Simulation summary

| Compound | Symmetry | Functional | Density of states at the Fermi energy [per eV per atom] |
|---|---|---|---|
| BaRu3O9 | P21/m | r2SCAN | 0.36 |
| Ba3Rh2Al3 intermetallic | Pnma | r2SCAN | 0.50 |
| yttrium rhodium boride YRh2B | P6222 | r2SCAN | 0.50 |
| TiNiRh4Zn2 intermetallic | P4/mmm | r2SCAN | 0.22 |
| YAg3Ga | Pmmn | r2SCAN | 0.37 |
| YMgCo4 intermetallic | F-43m | r2SCAN | 1.08 |
| Sm3Ga intermetallic | Pm-3m | r2SCAN | 1.14 |
| CoNi | Pmmn | r2SCAN | 0.63 |